Calculated properties

| Crystal | Symmetry | Case | Method | Result |
|---|---|---|---|---|
| NiVSi(100) surface | Pnma | top layer V, then Ni | r2SCAN | direction-averaged surface stress (tensile positive) -0.5 N/m |
| LaAsO3(11-1) surface | P2_1/m | top layer O, then AsO, from the bulk band edges | HSE06 | CBM depth below vacuum 2.1 eV |